DFT results

Within r2SCAN+rVV10, monoclinic C4H6N8O8 (space group P2_1) is found to have a C–H nearest-neighbor distance of 1.09 Å, an O–N nearest-neighbor distance of 1.21 Å and a minimum N–N interatomic distance of 1.36 Å. orthorhombic TaNpCsO6 (space group Imma) was studied in r2SCAN+U, where its volume equals 17.2 Å³ per atom. Within HSE06 hybrid DFT, a H interstitial defect neighboring Si on the Hf site in ZrHfO4 (space group Pc) (ordered alloy) is found to have a total magnetic moment in charge state +1 of 0 μ_B and a total magnetic moment in charge state -1 of 0 μ_B. F on the S site in rock-salt MgS (space group Fm-3m) (in the growth regime where the defect forms most readily) was studied in r2SCAN with HSE06 band edges, where its formation energy (EF = Eg/2) equals 0.29 eV. Within HISS, 2H-MoTe2 (space group P6_3/mmc) (remark: doubtful) is found to have a hole effective mass (harmonic mean over directions) of 1.095 m₀. Within r2SCAN + SOC, conduction electrons in trigonal Cd2SeS (space group P3m1) is found to have a Seebeck coefficient α for a doping density of 1e+18/cm³ at 600 K of -329 μV K⁻¹, a Seebeck coefficient α for a doping density of 1e+19/cm³ at 600 K of -151 μV K⁻¹ and a Seebeck coefficient α for a doping density of 1e+20/cm³ at 600 K of -48 μV K⁻¹. trigonal Tl2Ca2N (space group P-3m1) was studied in r2SCAN meta-GGA, where its g(EF) equals 0.30 per eV per atom. orthorhombic PaNiPb2S5 (space group Cmc2_1) was studied in r2SCAN meta-GGA, where its Ni–S nearest-neighbor distance equals 2.26 Å, its Pa–S nearest-neighbor distance equals 2.66 Å and its Pb–S nearest-neighbor distance equals 2.85 Å. monoclinic Co6Ru2FeLa3 (space group C2/m) was studied in DFT (PBEsol) (remark: doubtful: it relaxed to a cell whose proportions differ from the given one's by over 8%), where its ΔH_mix relative to LaRuCo2 (R-3m) and LaFeCo2 (R-3m) equals -2.436 meV per atom, its ν_VRH equals 0.331, its polycrystalline longitudinal sound velocity equals 4.638 km/s, its polycrystalline transverse sound velocity equals 2.331 km/s and its θD from the mean sound velocity equals 298.6 K. Within r2SCAN meta-GGA, orthorhombic Cu7S4 (space group Pnma) is found to have a Cu 3d orbital occupancy per atom of 9.7, an EF-referenced center of mass of the occupied Cu 3d partial DOS of -2.44 eV, a S 3p orbital occupancy per atom of 5.0 and an EF-referenced center of mass of the occupied S 3p partial DOS of -4.55 eV. orthorhombic Ag2YF6 (space group Immm) was studied in r2SCAN meta-GGA, where its principal EFG component Vzz at the Ag site equals -13.3 ×10²¹ V/m², its asymmetry parameter of the electric field gradient at Ag equals 0.38, its principal EFG component Vzz at the Y site equals -3.83 ×10²¹ V/m² and its asymmetry parameter of the electric field gradient at Y equals 0.74. Within r2SCAN meta-GGA, triclinic Ir2Te5 (space group P-1) is found to have a mass per unit volume of 9.79 g/cm3, an energy relative to competing phases of 48 meV per atom, an E_coh of 3.93 eV atom⁻¹ and a DOS at EF of 0.44 per eV per atom. Within optB88-vdW, tetragonal AuNb (space group P4/nmm) is found to have a lowest Γ-point phonon frequency excluding acoustic modes (imaginary reported as negative) of 45.76 cm-1. orthorhombic IrTi4N2 (space group Cmcm) was studied in r2SCAN meta-GGA, where its partial DOS of Ti 3d states at EF per eV and Ti atom equals 0.53, its partial DOS of Ir 5d states at EF per eV and Ir atom equals 0.30 and its partial DOS of N 2p states at EF per eV and N atom equals 0.051. monoclinic V3TlO8 (space group P2_1/m) was studied in r2SCAN meta-GGA, where its modulus of elasticity in shear equals 15.0 GPa, its elastic modulus (E) equals 38.8 GPa, its Poisson coefficient equals 0.30, its mass per unit volume equals 4.92 g/cm3, its bulk modulus −V(∂P/∂V) equals 27.7 GPa and its AU equals 10. Within r2SCAN meta-GGA, Hf2Au6Zn (space group C2/m) is found to have a Zn NQCC (absolute value) of 2.69 MHz and a max. NQR freq. (Zn) of 0.768 MHz. triclinic CsCoSe2O8 (space group P-1) was studied in r2SCAN+U, where its magnetic moment at the Co site equals 3.07 μ_B. Within r2SCAN meta-GGA, orthorhombic Ga3Co3Mn3Nb2Ta (space group Imm2) is found to have a formation energy of -0.17 eV atom⁻¹. triclinic Fe2Mg3O5 (space group P-1) was studied in r2SCAN+U, where its 44 component of the elastic stiffness tensor in Voigt notation equals 88.4 GPa, its 55 component of the elastic stiffness tensor in Voigt notation equals 128 GPa, its 66 component of the elastic stiffness tensor in Voigt notation equals 118 GPa, its 14 component of the elastic stiffness tensor in Voigt notation equals -20.8 GPa, its 15 component of the elastic stiffness tensor in Voigt notation equals -8.9 GPa and its 16 component of the elastic stiffness tensor in Voigt notation equals -0.6 GPa. Within r2SCAN meta-GGA, rhombohedral Ga4Ru2NiLa (space group R-3m) is found to have a modulus of elasticity in shear of 54.7 GPa, an elastic modulus (E) of 143 GPa, a Poisson coefficient of 0.31, a mass per unit volume of 8.33 g/cm3, a bulk modulus −V(∂P/∂V) of 120 GPa and an AU of 0.92. Within DFT-LDA, triclinic C4H6O2Se2 (space group P-1) is found to have a theoretical Eg^dir of 1.685 eV. hexagonal NiV3Nb2 (space group P6_3/mmc) was studied in r2SCAN meta-GGA, where its principal EFG component Vzz at the Nb site equals -2.47 ×10²¹ V/m², its asymmetry parameter of the electric field gradient at Nb equals 0.00, its Nb NQCC (absolute value) equals 19.1 MHz, its max. NQR freq. (Nb) equals 3.19 MHz, its principal EFG component Vzz at the V site equals -2.75 ×10²¹ V/m² and its asymmetry parameter of the electric field gradient at V equals 0.51. Within r2SCAN+rVV10, MgGeAs2(110)/InGaP2(112) [zincblende (110)] is found to have a work of separation W_sep of 1.64 J/m^2, a minimum film–substrate interatomic distance of 2.36 Å and an interface dipole barrier of -0.24 eV. rhombohedral Ca2SBr2 (space group R-3m) was studied in r2SCAN+rVV10, where its mean Bader charge on calcium atoms equals 1.53 e, its mean Bader charge on sulfur atoms equals -1.53 e and its mean Bader charge on bromine atoms equals -0.77 e. Within r2SCAN+U, monoclinic Fe4Mn4Ca3Sr5O24 (space group Cm) is found to have a magnetization of 0.58 T and a P(EF) of 80 %. Within DFT-LDA, tetragonal Ge3Si (space group P-4m2) (remark: doubtful: the gap is so narrow that the bands may be crossed or inverted) is found to have a theoretical Eg^dir of 0.491 eV. Within r2SCAN meta-GGA, hexagonal ZnRu3 (space group P-6m2) is found to have a Ru 4d orbital occupancy per atom of 7.2, an EF-referenced center of mass of the occupied Ru 4d partial DOS of -3.24 eV, a Zn 3d orbital occupancy per atom of 10 and an EF-referenced center of mass of the occupied Zn 3d partial DOS of -7.44 eV. YIn2Te2S2 (space group Cm) was studied in HSE06 hybrid DFT, where its volume equals 28.8 Å³ per atom. orthorhombic VMnCuO4 (space group Cmcm) was studied in r2SCAN+U, where its Mn NQCC (absolute value) equals 4.53 MHz, its max. NQR freq. (Mn) equals 1.36 MHz, its principal EFG component Vzz at the V site equals 0.42 ×10²¹ V/m², its asymmetry parameter of the electric field gradient at V equals 0.91, its V NQCC (absolute value) equals 0.524 MHz and its max. NQR freq. (V) equals 0.102 MHz. Within r2SCAN meta-GGA, monoclinic FeNa3Se3 (space group P2_1/c) is found to have a conduction-band density-of-states effective mass of 16 m₀, an electron effective density of states (Nc) at room temperature of 1.7e+21 cm^-3, an energy separation to the next conduction band of the same spin of 0.00 eV, an effective mass (holes) of 2.7 m₀, a valence band DOS mass of 2.5 m₀ and a VB effective density of states at room temperature of 1e+20 cm^-3. trigonal InVNbC (space group P-3m1) was studied in r2SCAN meta-GGA, where its theoretical energy band gap equals 0.00 eV. Within r2SCAN+rVV10 with HSE06 band edges, P63/mmc Ti2AlN(0001) on P63mc CdSe(0001)A (remark: this method failed a lab check: a barrier's change between two metals on one substrate) is found to have an n-SBH of 0.0322 eV and a p-SBH of 1.43 eV.